LDA run on Pb₃SnS₄ (Pm3̄m) finished: G_VRH = 34.48 GPa, aggregate Young's modulus Y (VRH) = 88.07 GPa, c11 = 167.0 GPa, c12 = 15.33 GPa, c44 = 19.04 GPa, Poisson's ratio νH in the Hill approximation = 0.277
rMS-RPBEl run on LaNi₂O₄ (I4₁/a) finished: net magnetic moment μ = 0.14 μB per atom